| Formula | Symmetry | Case | Functional | Remark | Result |
|---|---|---|---|---|---|
| AlZrC2 | R-3m | on the lattice of HfZrC2 | DFT (r2SCAN) | - | density of electronic states g(E) within roughly 0.2 eV on either side of the Fermi level 0.551 states/eV per atom; ⟨vF⟩ 4.510 10⁵ m/s; ħω_p (directional average) 5.312 eV; unscreened plasma energy in the basal plane 5.650 eV; bare c-axis plasma frequency ωp,c 4.561 eV; directionally averaged resistivity–mean free path product 9.200 10⁻¹⁶ Ω m² |
| WTiC2 | P-6m2 | - | DFT-PBEsol | - | density of electronic states g(E) within roughly 0.2 eV on either side of the Fermi level 0.674 states/eV per atom; ⟨vF⟩ 2.663 10⁵ m/s; ħω_p (directional average) 3.956 eV; unscreened plasma energy in the basal plane 4.283 eV; bare c-axis plasma frequency ωp,c 3.203 eV; directionally averaged resistivity–mean free path product 10.67 10⁻¹⁶ Ω m² |
| HfSTe | - | two-dimensional crystal, 180°-twisted bilayer, Te-on-Te stacking | optB86b-vdW | - | density of electronic states g(E) within roughly 0.2 eV on either side of the Fermi level 0.228 states/eV per atom |
| C54 TiSi2 | Fddd | (001) surface, 8.5 Å film | DFT-PBE | - | density of electronic states g(E) within roughly 0.2 eV on either side of the Fermi level 0.781 states/eV per atom |
| RuMo | P-6m2 | - | DFT (r2SCAN) | - | density of electronic states g(E) within roughly 0.2 eV on either side of the Fermi level 0.842 states/eV per atom; ⟨vF⟩ 5.280 10⁵ m/s |
| L12 PdCu3 | Pm-3m | +0.8% (001) biaxial strain | WC | - | density of electronic states g(E) within roughly 0.2 eV on either side of the Fermi level 0.381 states/eV per atom |
| TiAg | P4/nmm | - | DFT-PBEsol | - | density of electronic states g(E) within roughly 0.2 eV on either side of the Fermi level 0.579 states/eV per atom; ⟨vF⟩ 3.842 10⁵ m/s; ħω_p (directional average) 4.061 eV; unscreened plasma energy in the basal plane 4.385 eV; bare c-axis plasma frequency ωp,c 3.320 eV; directionally averaged resistivity–mean free path product 12.99 10⁻¹⁶ Ω m² |
| alpha-calcium metal | - | at a pressure of 3 GPa | DFT-PBEsol | doubtful: the average over energy may be far from the value at the Fermi level itself, and can even change the other way | density of electronic states g(E) within roughly 0.2 eV on either side of the Fermi level 1.135 states/eV per atom |
| gamma titanium monoaluminide | - | +3% (001) biaxial strain | DFT-PBEsol | - | density of electronic states g(E) within roughly 0.2 eV on either side of the Fermi level 0.929 states/eV per atom; ⟨vF⟩ 3.645 10⁵ m/s; ħω_p (directional average) 4.766 eV; unscreened plasma energy in the basal plane 4.949 eV; bare c-axis plasma frequency ωp,c 4.378 eV; directionally averaged resistivity–mean free path product 8.851 10⁻¹⁶ Ω m² |
| Ta2WRu | P4/mmm | - | DFT (r2SCAN) | - | density of electronic states g(E) within roughly 0.2 eV on either side of the Fermi level 0.364 states/eV per atom; VRH shear modulus G 110.1 GPa; Hill-averaged Young's modulus 290.2 GPa; elastic stiffness constant C11 447.9 GPa; elastic stiffness constant C12 191.9 GPa; elastic stiffness constant C13 164.2 GPa |
| PdAgSn2 | P-3m1 | using the PdNiSn2 cell parameters | DFT (LDA) | - | density of electronic states g(E) within roughly 0.2 eV on either side of the Fermi level 0.296 states/eV per atom; ⟨vF⟩ 11.13 10⁵ m/s |
| HfVMoC2 | R3m | - | DFT (r2SCAN) | - | density of electronic states g(E) within roughly 0.2 eV on either side of the Fermi level 0.290 states/eV per atom; VRH shear modulus G 143.1 GPa; Hill-averaged Young's modulus 357.1 GPa; elastic stiffness constant C11 444.3 GPa; elastic stiffness constant C12 111.9 GPa; elastic stiffness constant C13 137.0 GPa |